First-principles data

* InGaSeS [Pm]: WC volume of the conventional unit cell 226.1 Å³, number of atoms in the cell 8, volume per atom 28.26 Å³
* tetragonal Ti5Zn4Al [P4/mmm, No. 123]: GGA-PBEsol volume of the conventional unit cell 150.0 Å³, number of atoms in the cell 10
* orthorhombic NaSrZnBi [Imm2, No. 44]: GGA-PBEsol volume of the conventional unit cell 228.7 Å³, number of atoms in the cell 8, volume per atom 28.59 Å³
* orthorhombic Cu2TaPtTe4 [Fmm2, No. 42]: r2SCAN+rVV10 volume of the conventional unit cell 836.2 Å³, number of formula units Z 4
* trigonal RbZr2N3 [P-3m1, No. 164]: r2SCAN meta-GGA volume of the conventional unit cell (Z = 1) 89.04 Å³
* Nb2Pd3Pt3 [C222]: HISS volume of the conventional unit cell (16 atoms) 243.0 Å³
* AgRhS2 [P3m1]: r2SCAN+rVV10 volume of the conventional unit cell (Z = 1) 71.44 Å³
* triclinic Mg8V15AsO31N [P1, No. 1]: r2SCAN+U volume of the conventional unit cell (Z = 2) 1198 Å³
* tetragonal Cd2SeS [P-4m2, No. 115]: GGA-PBE volume of the conventional unit cell 111.7 Å³, number of formula units Z 1
* HgIn2Se3 [P3m1]: r2SCAN+rVV10 volume of the conventional unit cell (Z = 1) 179.0 Å³
* cubic Cs2TiBr6 [Fm-3m, No. 225]: r2SCAN+rVV10 volume of the conventional unit cell 1196 Å³, number of atoms in the cell 36, volume per atom 33.23 Å³
* monoclinic La2Zn3Al [Cm, No. 8]: PET-OMAD-S (machine-learned potential) volume of the conventional unit cell 248.6 Å³, number of atoms in the cell 12
* tetragonal Tl4CaTe3 [I4/mcm, No. 140]: r2SCAN+rVV10 volume of the conventional unit cell 1017 Å³, number of formula units Z 4
* tetragonal Na2TaNbO6 [P4/mmm, No. 123]: GGA-PBE volume of the conventional unit cell 125.7 Å³, number of atoms in the cell 10, volume per atom 12.57 Å³
* monoclinic ordered Mg0.4Zn0.6O [Cm, No. 8]: DFT-LDA volume of the conventional unit cell (20 atoms) 232.2 Å³
* orthorhombic Ba2CuO2I [Pmmn, No. 59]: r2SCAN+rVV10 volume of the conventional unit cell (12 atoms) 346.7 Å³, volume per atom 28.89 Å³
* Si3GeSn2 [Imm2]: SevenNet-0 (machine-learned potential) volume of the conventional unit cell (Z = 2) 305.1 Å³, volume per atom 25.43 Å³
* tetragonal MoAl2 [I4/mmm, No. 139]: MS-B86bl volume of the conventional unit cell 92.19 Å³, number of atoms in the cell 6
* cubic BeO [Fm-3m, No. 225]: GGA-PBEsol volume of the conventional unit cell (8 atoms) 47.55 Å³
* hexagonal LiCu2Ga [P63/mmc, No. 194]: r2SCAN meta-GGA volume of the conventional unit cell 109.8 Å³, number of formula units Z 2
* TiFeAs2 [P-3m1]: r2SCAN meta-GGA volume of the conventional unit cell (4 atoms) 66.36 Å³
* tetragonal Y2ScNi2Bi5 [I-4m2, No. 119]: r2SCAN+rVV10 volume of the conventional unit cell 492.8 Å³, number of atoms in the cell 20
* rhombohedral AgIn3Te5 [R3, No. 146]: r2SCAN+rVV10 volume of the conventional unit cell (hexagonal axes) 3700 Å³, number of atoms in the cell 108, volume per atom 34.26 Å³
* rhombohedral Pb2SeTe [R-3m, No. 166]: DFT-LDA volume of the conventional unit cell (hexagonal axes) 357.9 Å³, number of formula units Z 3